compound; symmetry; theory; remark; net magnetic moment [μB/formula unit]
Li3Cr3NiO8; R-3m, #166; PBE+U; another spin order may be lower; 9.0
Ta36InSi17C18; Cm, #8; r²SCAN; -; 0.00
BaNdMn2O5; P4/mmm, #123; r²SCAN; other calculations of this phase find no net moment; 12.00
Cs3Co4Se4Cl2; I4/mmm; r2SCAN+rVV10; the magnetic order is undecided; 0.00
Tl2CdSe2; Ibam, #72; HSE06+D3; -; 0.00
Cs2PoI6; Fm-3m, #225; r2SCAN+rVV10; -; 0.00
TlInSe2; Fd-3m, #227; r²SCAN; -; 0.00
LiBO2; Pna21; PBE0; -; 0.00
Mn5Ni; P63/mmc; OFR2; "doubtful; another spin order may be lower"; 4.68
Y2Co3Al; P6_3/mmc, #194; r²SCAN; -; 3.93
Zr8ON2; C2/m, #12; r2SCAN+rVV10; -; 0.00
TlIrCl6; F-43m, #216; r²SCAN; -; 2.0
ScRhGe; Pnma; r²SCAN; -; 0.00
NaZn11; I41/amd; r²SCAN; -; 0.00
RuFeCoGa; F-43m, #216; LDA; -; 4.24
Ca2TiMnO6; Fm-3m, #225; PBE+U; not the ground state; 3.0
LuCuAl; P-62m; r2SCAN+rVV10; -; 0.00
CaNi3; R-3m, #166; r²SCAN; the magnetic order is undecided; 1.05
Co2Si-type Fe2P; -; r²SCAN; -; 3.1
NaPtB; Pbam, #55; r²SCAN; -; 0.00
Cs4Na2Li2Cu2Ga2Se5S3; C2; HSEsol; -; 0.00
TlBi; Pm-3m, #221; HSE; -; 0.00
Rb2MnTe2; Ibam; GGA-PBE; other calculations of this phase find no net moment; 5.0
Ba2ZnWO6; Fm-3m, #225; r²SCAN; -; 0.00
SbOF; P21/m; r2SCAN+rVV10; -; 0.00
CoTe5; P-3m1; r2SCAN+rVV10; -; 0.00
Mn4Te5; I4/m, #87; r²SCAN; -; 18.0
NaNbSiO5; Pnma, #62; r²SCAN; -; 0.00
Pd2ClF3; Pmn2_1, #31; r²SCAN; -; 0.00
InTe; P63/mmc; LDA; -; 0.00
Ru4FeGa5; P4/mmm, #123; r²SCAN; another spin order may be lower; 2.34
CrPt8Zn2; C2/m, #12; r²SCAN; -; 0.00